First-principles data

| Crystal | Symmetry | Theory | Result |
|---|---|---|---|
| rhombohedral Co3 Ni1 Pd1 Pt1 | R3m, #160 | r²SCAN | conventional cell volume (hexagonal axes, 18 atoms) 222.5 Å³; volume per atom 12.36 Å³ |
| tetragonal Lu1 Ru2 Si2 | I4/mmm, #139 | r²SCAN | volume of the conventional unit cell (Z = 2) 161.1 Å³ |
| tetragonal Ir2 Pt1 Zr1 | P4/mmm, #123 | r²SCAN | unit-cell volume (Z = 1) 62.84 Å³ |
| orthorhombic Au1 La1 | Cmcm, #63 | GGA-PBEsol | unit cell volume 212.9 Å³; number of formula units Z 4; volume per atom 26.61 Å³ |
| tetragonal Fe1 Pt2 Ru1 | P4/mmm, #123 | GGA-PBEsol | conventional cell volume 55.31 Å³; number of atoms in the cell 4 |
| Nb3W4Mo | P4/mmm | PET-OMat-S (machine-learned potential) | volume of the conventional unit cell 134.6 Å³; number of formula units Z 1 |
| monoclinic O10 S1 Si4 | C2, #5 | r2SCAN+rVV10 | unit cell volume (30 atoms) 453.3 Å³; volume per atom 15.11 Å³ |
| tetragonal Al1 As3 Ga2 | I-4m2, #119 | r²SCAN | cell volume 274.0 Å³; number of atoms in the cell 12 |